Calculated properties

DFT-r2SCAN gives AuBe5-type ZrNi5 (F-43m) a S_vib at 50 K of 12.0 J/(mol K), a S_vib at 100 K of 52.8 J/(mol K), a S_vib at 200 K of 127.8 J/(mol K), a S_vib at 298 K of 180.6 J/(mol K), a S_vib at 600 K of 280.8 J/(mol K) and a S_vib at 1000 K of 356.4 J/(mol K).
DFT-r2SCAN gives ThNF (R-3m) a S_vib at 50 K of 5.4 J/(mol K), a S_vib at 100 K of 20.1 J/(mol K), a S_vib at 200 K of 49.2 J/(mol K), a S_vib at 298 K of 72.6 J/(mol K), a S_vib at 600 K of 119.7 J/(mol K) and a S_vib at 1000 K of 156.9 J/(mol K).
DFT-r2SCAN gives Gd2CF2 (P-3m1) a S_vib at 50 K of 11.0 J/(mol K), a S_vib at 100 K of 39.5 J/(mol K), a S_vib at 200 K of 93.5 J/(mol K), a S_vib at 298 K of 134.5 J/(mol K), a S_vib at 600 K of 215.5 J/(mol K) and a S_vib at 1000 K of 278.0 J/(mol K).
DFT-r2SCAN gives ZnMg2N2 (C2/m) a S_vib at 50 K of 5.0 J/(mol K), a S_vib at 100 K of 21.5 J/(mol K), a S_vib at 200 K of 59.5 J/(mol K), a S_vib at 298 K of 93.5 J/(mol K), a S_vib at 600 K of 168.5 J/(mol K) and a S_vib at 1000 K of 229.5 J/(mol K).
DFT-r2SCAN gives Pd5B2 (C2/c) a S_vib at 50 K of 20.3 J/(mol K), a S_vib at 100 K of 68.6 J/(mol K), a S_vib at 200 K of 151.2 J/(mol K), a S_vib at 298 K of 210.7 J/(mol K), a S_vib at 600 K of 324.8 J/(mol K) and a S_vib at 1000 K of 412.3 J/(mol K).
DFT-r2SCAN predicts that NaKO (P4/nmm) has a S_vib at 50 K of 8.4 J/(mol K), a S_vib at 100 K of 27.6 J/(mol K), a S_vib at 200 K of 63.3 J/(mol K), a S_vib at 298 K of 89.4 J/(mol K), a S_vib at 600 K of 138.9 J/(mol K) and a S_vib at 1000 K of 176.7 J/(mol K).
DFT-r2SCAN gives Mo2C (P-31m) a S_vib at 50 K of 3.6 J/(mol K), a S_vib at 100 K of 18.0 J/(mol K), a S_vib at 200 K of 45.9 J/(mol K), a S_vib at 298 K of 67.8 J/(mol K), a S_vib at 600 K of 113.4 J/(mol K) and a S_vib at 1000 K of 150.0 J/(mol K). When Mo2C (orthorhombic, Pbcn) is measured, the standard entropy is 65.8 J/(mol K) (298 K).
DFT-r2SCAN gives Zn2GeO4 (P4122) a S_vib at 50 K of 6.3 J/(mol K), a S_vib at 100 K of 28.0 J/(mol K), a S_vib at 200 K of 80.5 J/(mol K), a S_vib at 298 K of 127.4 J/(mol K), a S_vib at 600 K of 231.7 J/(mol K) and a S_vib at 1000 K of 316.4 J/(mol K). As measured, Zn2GeO4 (R-3) has a standard entropy of 145.12 J/(mol K) (298.15 K).
DFT-r2SCAN predicts that Ca2B2O5 (P21/c) has a S_vib at 50 K of 6.3 J/(mol K), a S_vib at 100 K of 31.5 J/(mol K), a S_vib at 200 K of 90.9 J/(mol K), a S_vib at 298 K of 142.2 J/(mol K), a S_vib at 600 K of 260.1 J/(mol K) and a S_vib at 1000 K of 362.7 J/(mol K). Measurements on Ca2B2O5 (P21/c) find a standard entropy of 145.1 J/(mol K) (298 K).
DFT-r2SCAN predicts that AlGaO3 (Pna21) has a S_vib at 50 K of 2.5 J/(mol K), a S_vib at 100 K of 12.5 J/(mol K), a S_vib at 200 K of 42.0 J/(mol K), a S_vib at 298 K of 72.0 J/(mol K), a S_vib at 600 K of 142.0 J/(mol K) and a S_vib at 1000 K of 201.5 J/(mol K).
DFT-r2SCAN predicts that Pt3CaO6 (Cmmm) has a S_vib at 50 K of 11 J/(mol K), a S_vib at 100 K of 43 J/(mol K), a S_vib at 200 K of 114 J/(mol K), a S_vib at 298 K of 178 J/(mol K), a S_vib at 600 K of 325 J/(mol K) and a S_vib at 1000 K of 445 J/(mol K).
DFT-r2SCAN gives alpha-CrCdO4 a S_vib at 50 K of 13.8 J/(mol K), a S_vib at 100 K of 42.0 J/(mol K), a S_vib at 200 K of 93.6 J/(mol K), a S_vib at 298 K of 133.8 J/(mol K), a S_vib at 600 K of 220.8 J/(mol K) and a S_vib at 1000 K of 292.2 J/(mol K).
DFT-r2SCAN predicts that Os4Zr11 (Fm-3m) has a S_vib at 50 K of 69 J/(mol K), a S_vib at 100 K of 210 J/(mol K), a S_vib at 200 K of 424 J/(mol K), a S_vib at 298 K of 566 J/(mol K), a S_vib at 600 K of 820 J/(mol K) and a S_vib at 1000 K of 1011 J/(mol K).
r2SCAN+rVV10 predicts that Fr2AgCmCl6 (Fm-3m) has a S_vib at 50 K of 1.42 k_B per atom, a S_vib at 100 K of 2.89 k_B per atom, a S_vib at 200 K of 4.71 k_B per atom, a S_vib at 298 K of 5.86 k_B per atom, a S_vib at 600 K of 7.93 k_B per atom and a S_vib at 1000 K of 9.44 k_B per atom.
DFT-r2SCAN predicts that Ge3PO4F3 (P1) has a S_vib at 50 K of 45 J/(mol K), a S_vib at 100 K of 107 J/(mol K), a S_vib at 200 K of 209 J/(mol K), a S_vib at 298 K of 286 J/(mol K), a S_vib at 600 K of 450 J/(mol K) and a S_vib at 1000 K of 582 J/(mol K).
r2SCAN+rVV10 predicts that Cu2CdSiTe2Se2 (Fmm2) has a S_vib at 50 K of 52.0 J/(mol K), a S_vib at 100 K of 126.4 J/(mol K), a S_vib at 200 K of 236.8 J/(mol K), a S_vib at 298 K of 309.6 J/(mol K), a S_vib at 600 K of 444.8 J/(mol K) and a S_vib at 1000 K of 545.6 J/(mol K).